- GaLiF₃ (#2), temperature: 300: Boltzmann equation in PET-MAD, on a structure that the potential relaxed and DFT didn't share of the lattice thermal conductivity that is tunnelling between modes at 300 K by the Boltzmann equation in a learned potential 23 %, share of the heat-carrying phonons' scattering that is by four-phonon collisions at 300 K by the Boltzmann equation in a learned potential 21 %, free path beyond which half of the heat is carried at 300 K by the Boltzmann equation in a learned potential 6.1 nm
- KReO4 (I41/a), temperature: 300: Boltzmann equation in PET-MAD, on a structure that the potential relaxed and DFT didn't share of the lattice thermal conductivity that is tunnelling between modes at 300 K by the Boltzmann equation in a learned potential 21 %, share of the heat-carrying phonons' scattering that is by four-phonon collisions at 300 K by the Boltzmann equation in a learned potential 16 %, free path beyond which half of the heat is carried at 300 K by the Boltzmann equation in a learned potential 9.3 nm
- ZrNaCsF₆ (#216), temperature: 300: Boltzmann equation in PET-MAD, on a structure that the potential relaxed and DFT didn't share of the lattice thermal conductivity that is tunnelling between modes at 300 K by the Boltzmann equation in a learned potential 14 %, share of the heat-carrying phonons' scattering that is by four-phonon collisions at 300 K by the Boltzmann equation in a learned potential 24 %, free path beyond which half of the heat is carried at 300 K by the Boltzmann equation in a learned potential 25.0 nm
- Ba2HgAs2 (Ibam), temperature: 300: Boltzmann equation in PET-MAD, on a structure that the potential relaxed and DFT didn't share of the lattice thermal conductivity that is tunnelling between modes at 300 K by the Boltzmann equation in a learned potential 20 %, share of the heat-carrying phonons' scattering that is by four-phonon collisions at 300 K by the Boltzmann equation in a learned potential 10 %, free path beyond which half of the heat is carried at 300 K by the Boltzmann equation in a learned potential 12.2 nm
- BeLi₂BrCl₃ (#148), temperature: 300: Boltzmann equation in PET-MAD, on a structure that the potential relaxed and DFT didn't share of the lattice thermal conductivity that is tunnelling between modes at 300 K by the Boltzmann equation in a learned potential 52 %, share of the heat-carrying phonons' scattering that is by four-phonon collisions at 300 K by the Boltzmann equation in a learned potential 29 %, free path beyond which half of the heat is carried at 300 K by the Boltzmann equation in a learned potential 2.1 nm
- La₂NBrCl₂ (#46), temperature: 300: Boltzmann equation in PET-MAD, on a structure that the potential relaxed and DFT didn't share of the lattice thermal conductivity that is tunnelling between modes at 300 K by the Boltzmann equation in a learned potential 20 %, share of the heat-carrying phonons' scattering that is by four-phonon collisions at 300 K by the Boltzmann equation in a learned potential 10 %
- lanthanum oxysulphide (La₂O₂S) (#194), temperature: 300: Boltzmann equation in PET-MAD, on a structure that the potential relaxed and DFT didn't share of the lattice thermal conductivity that is tunnelling between modes at 300 K by the Boltzmann equation in a learned potential 1 %, share of the heat-carrying phonons' scattering that is by four-phonon collisions at 300 K by the Boltzmann equation in a learned potential 4 %, free path beyond which half of the heat is carried at 300 K by the Boltzmann equation in a learned potential 46.4 nm
- Ba2As3P4Br (P21/m), temperature: 300: Boltzmann equation in PET-OMAD, on a structure that the potential relaxed and DFT didn't share of the lattice thermal conductivity that is tunnelling between modes at 300 K by the Boltzmann equation in a learned potential 24 %, share of the heat-carrying phonons' scattering that is by four-phonon collisions at 300 K by the Boltzmann equation in a learned potential 17 %, free path beyond which half of the heat is carried at 300 K by the Boltzmann equation in a learned potential 6.2 nm
- BiBaCs (#62), temperature: 300: Boltzmann equation in PET-MAD, on a structure that the potential relaxed and DFT didn't share of the lattice thermal conductivity that is tunnelling between modes at 300 K by the Boltzmann equation in a learned potential 7 %, share of the heat-carrying phonons' scattering that is by four-phonon collisions at 300 K by the Boltzmann equation in a learned potential 12 %, free path beyond which half of the heat is carried at 300 K by the Boltzmann equation in a learned potential 18.1 nm
- CsGaOBr2 (Pbcm), temperature: 300: Boltzmann equation in PET-MAD, on a structure that the potential relaxed and DFT didn't share of the lattice thermal conductivity that is tunnelling between modes at 300 K by the Boltzmann equation in a learned potential 14 %, share of the heat-carrying phonons' scattering that is by four-phonon collisions at 300 K by the Boltzmann equation in a learned potential 14 %, free path beyond which half of the heat is carried at 300 K by the Boltzmann equation in a learned potential 4.2 nm
- YKS₂ (#166), temperature: 300: Boltzmann equation in PET-MAD, on a structure that the potential relaxed and DFT didn't share of the lattice thermal conductivity that is tunnelling between modes at 300 K by the Boltzmann equation in a learned potential 1 %, share of the heat-carrying phonons' scattering that is by four-phonon collisions at 300 K by the Boltzmann equation in a learned potential 8 %, free path beyond which half of the heat is carried at 300 K by the Boltzmann equation in a learned potential 21.8 nm
- Sr₃CoC₃N₃ (#176), temperature: 300: Boltzmann equation in PET-OMat, on a structure that the potential relaxed and DFT didn't share of the lattice thermal conductivity that is tunnelling between modes at 300 K by the Boltzmann equation in a learned potential 21 %, share of the heat-carrying phonons' scattering that is by four-phonon collisions at 300 K by the Boltzmann equation in a learned potential 34 %, free path beyond which half of the heat is carried at 300 K by the Boltzmann equation in a learned potential 9.7 nm